Calculated properties

| Crystal | Space group | Theory | Result |
|---|---|---|---|
| Pt2AuAl | I4/mcm | r2SCAN meta-GGA | cell volume V 245.9 Å³; number of formula units Z 4 |
| chromium cobalt tin silicide Cr₄Co₈Sn₃Si | R3̄m | GGA-PBEsol | volume of the conventional unit cell (hexagonal axes) 592.9 Å³; number of formula units Z 3 |
| C54 RuAl₂ | - | PET-OMAD-S (machine-learned potential) | unit-cell volume 328.5 Å³; number of formula units Z 8 |
| CuAgIn2Se4 | I-4 | GGA-PBEsol | unit cell volume 410.7 Å³; number of formula units Z 2 |
| potassium cobalt oxide KCo₃O₆ | Cmcm | r2SCAN meta-GGA | conventional cell volume (Z = 4) 514.0 Å³ |
| WPtAl intermetallic | P4/nmm | MACE-MPA-0 (machine-learned potential) | volume of the unit cell 93.21 Å³; number of atoms in the cell 6 |
| Zn₉O₈(OH)F | P1 | HSE06+D3 | unit cell volume (40 atoms) 458.0 Å³ |
| gallium aluminum arsenide Ga₃Al₄As₇ | R3m | r2SCAN meta-GGA | cell volume (hexagonal axes, Z = 3) 958.9 Å³; volume per atom 22.83 Å³ |
| yttrium scandium gallium nitride Y₂Sc₄GaN₇ | R3m | GGA-PBE | cell volume (hexagonal axes, 42 atoms) 511.4 Å³ |
| HfFeGa intermetallic | Amm2 | r2SCAN meta-GGA | cell volume V 369.6 Å³; number of formula units Z 8 |
| Hf₂CuAu₃ intermetallic | P4/nmm | r2SCAN meta-GGA | unit cell volume 211.1 Å³; number of formula units Z 2 |
| CHf₃O₈ | R3m | MACE-MPA-0 (machine-learned potential) | unit-cell volume (hexagonal axes) 852.9 Å³; number of formula units Z 3 |